{"formula": "La-Co-Ga compound LaCoGa₂", "sg": "Cmmm, No. 65", "xc": "r2SCAN meta-GGA", "largest spin moment within a sphere [μB]": 1.39}
{"formula": "ErRh₃B₂ (erbium rhodium boride)", "sg": "P6/mmm, No. 191", "xc": "r2SCAN meta-GGA", "remark": "metallic, and in good metals electrons carry most of the heat", "bulk over shear modulus": 1.99, "longitudinal sound speed [km/s]": 6.01, "transverse sound speed [km/s]": 3.29, "mean sound speed [km/s]": 3.67, "Debye temperature [K]": 466, "minimum lattice thermal conductivity [W/(m K)]": 1.3}
{"formula": "beta-gallia", "sg": "C2/m, No. 12", "case": "complex of a beryllium dopant on a gallium site and a carbon dopant on an oxygen site (Be_{Ga}–C_{O})", "xc": "HSE06 hybrid DFT", "remark": "Be_Ga–C_O(+5) has rearranged away from the named sites; Be_Ga–C_O(+5) may not be converged", "binding energy (positive if they attract) (Be_Ga(+1) + C_O(+4) → Be_Ga–C_O(+5)) [eV]": 4.95}
{"formula": "V-Pd-Cu compound V₂Pd₄Cu₃", "sg": "C2/m, No. 12", "xc": "r2SCAN meta-GGA", "mean Bader basin volume (V) [Å³]": 10.1, "mean Bader basin volume (Pd) [Å³]": 16.4, "mean Bader basin volume (Cu) [Å³]": 12.1}
{"formula": "Rb5Ni2O4", "sg": "P-1", "xc": "r2SCAN meta-GGA", "energy above hull [meV/atom]": 23, "cohesive energy [eV/atom]": 3.39, "density [g/cm³]": 4.07}
{"formula": "GeTeSe", "sg": "C2/m, No. 12", "xc": "r2SCAN+rVV10", "highest phonon frequency [cm-1]": 293, "mean phonon frequency [cm-1]": 131, "Debye temperature of the mean phonon frequency [K]": 251, "widest phonon gap [cm-1]": 32, "zero point energy [meV/atom]": 24.3, "isochoric specific heat at 298 K [J/(g K)]": 0.256}
{"formula": "CsScTeSe", "sg": "R3m", "xc": "r2SCAN+rVV10", "quadrupole coupling size (Sc) [MHz]": 0.666, "highest NQR line (Sc) [MHz]": 0.143, "field gradient Vzz (Te) [×10²¹ V/m²]": -0.30, "field gradient's asymmetry (Te)": 0.00, "field gradient Vzz (Se) [×10²¹ V/m²]": -1.90, "field gradient's asymmetry (Se)": 0.00}
{"formula": "GdFeC₂ (gadolinium iron carbide)", "sg": "Amm2, No. 38", "xc": "r2SCAN meta-GGA", "mean Bader basin volume (Gd) [Å³]": 15.9, "mean Bader basin volume (Fe) [Å³]": 12.6, "mean Bader basin volume (C) [Å³]": 11.3}